crystal	symmetry	system	method	remark	result
Cu3SbTe4	I-42m	-	r2SCAN+rVV10	-	colour CIELAB (L*) 69; colour CIELAB (a*) 1; colour CIELAB (b*) 4; colour CIELAB (C*) 5
Rb4STe	R-3m	-	PET-OMat-S (machine-learned potential)	-	shear modulus (Hill average) 5.96 GPa; Young's modulus (Hill average) 15.53 GPa; elastic constant C11 19.88 GPa; elastic constant C12 9.27 GPa; elastic constant C13 9.98 GPa; elastic constant C33 20.85 GPa
CsRbGd2S4 (cesium rubidium gadolinium sulfide)	P-6m2	-	HSE06 hybrid DFT	-	theoretical least direct gap 3.19 eV
BaLaAl2Ge2 (barium lanthanum aluminum germanide)	P-3m1	Ga_{Al} center, sublattice concentration 1/8	HSE06 hybrid DFT	doubtful: it includes the strain energy of another functional's geometry	substitution energy -0.2 eV